First-principles data

With DFT-r2SCAN, we obtain for YPt2In in P63/mmc a formation energy of -1.07 eV/atom.
Calculations on C3 Na3 O9 Y1 in Ama2, No. 40 with DFT-r2SCAN yield an energy above hull of 0.0 meV/atom, a cohesive energy of 5.64 eV/atom and a density of 2.98 g/cm³.
Calculations on ordered Rb₀.₅Na₁.₅AgSb in Pm, No. 6 with r²SCAN+rVV10 yield an electron effective mass of 0.27 m_e.
With DFT (LDA), we obtain for Sn3GeTe4 in Pm-3m a highest zone-centre vibration of the computed cell of 104.5 cm⁻¹.